formula, symmetry, method, result
TlAg2AsS4, No. 23, r²SCAN, electron m* (∥ c) 0.68 m_0; effective electron mass in the b direction 1.5 m_0; me*[100] 2.0 m_0
AgScV2O7, No. 5, r²SCAN, me* at 14° from a 1.7 m_0; electron effective mass at 14° from the normal to the ab plane 2.7 m_0; effective electron mass in the b direction 18 m_0
K3AcNp2Se6, C2/m, r2SCAN+rVV10, electron effective mass at 16° from the normal to the ab plane 0.48 m_0; effective electron mass in the b direction 0.62 m_0; me* at 16° from a 0.85 m_0
ThI2Br2, C2/m, r2SCAN+rVV10, effective electron mass at 10° to the c direction 2.9 m_0; effective electron mass in the b direction 5.0 m_0; me* at 10° from the (100) plane normal 14 m_0
Cs2LiAg3F12, No. 148, r²SCAN, effective mass of conduction electrons within the a–b plane 28 m_0; electron m* (∥ c) 6.4 m_0
KGeH, No. 11, r2SCAN+rVV10, effective electron mass in the b direction 0.084 m_0; electron effective mass at 12° from the normal to the ab plane 0.22 m_0; me* at 12° from a 2.2 m_0
K2Re3Se6, No. 15, r²SCAN, effective electron mass at 5° to the c direction 0.86 m_0; me* at 5° from the (100) plane normal 2.5 m_0; effective electron mass in the b direction 8.3 m_0
Ba6Gd2W3O18, No. 166, r²SCAN, effective mass of conduction electrons within the a–b plane 1.2 m_0